Simulation summary

monoclinic RhPd2Pt2 (C2/m) by DFT (r2SCAN) -> mean Bader charge (Rh) 0.23 e, mean Bader charge (Pd) 0.07 e, mean Bader charge (Pt) -0.18 e
VAg4 (C2/m) by PET-OMat-S (machine-learned potential) -> volume 17.4 Å³ per atom
triclinic Te3SeO8 (P-1), S atom occupying an O lattice site, site 2i at 0.32 0.36 0.07 by r2SCAN+rVV10 with HSE06 band edges (remark: further charges may be stable) -> emission width at 300 K (hole capture at charge -2) 0.54 eV
Sr2YTaO6 (P21/c) by DFT (r2SCAN) -> strongest Raman line 800 cm-1, strongest Raman line percent of area 18, strongest Raman line efficiency 39 ×10⁻⁹ per cm per sr, total Raman efficiency 220 ×10⁻⁹ per cm per sr, mean electronic permittivity 4.04
Ta4FeRh (P4/mcc) by DFT (r2SCAN) (remark: metallic, and in good metals electrons carry most of the heat) -> bulk over shear modulus 3.31, longitudinal sound speed 4.57 km/s, transverse sound speed 2.12 km/s, mean sound speed 2.39 km/s, Debye temperature 280 K, minimum lattice thermal conductivity 0.76 W/(m K)
Li2SiSeO6 (R3), on the lattice of Li2SiTeO6 by PET-OMat-S (machine-learned potential) -> bulk modulus 60 GPa
spinel Y2MgS4, vacancy on the S sublattice, in the growth that favours it most by r2SCAN with HSE06 band edges (remark: further charges may be stable) -> formation energy with Fermi level at valence band top (charge +2) -2.63 eV, formation energy with Fermi level at valence band top (charge +1) -0.43 eV, formation energy with Fermi level at valence band top (charge 0) 2.29 eV
Sr2InAl3 (Cm) by DFT (r2SCAN) -> formation energy -0.37 eV per atom